Computed values

Within PET-OMat-S (machine-learned potential), orthorhombic Zr₂VGe₆ (C222) is found to have a conventional cell volume (Z = 2) of 310.4 Å³ and a volume per atom of 17.24 Å³.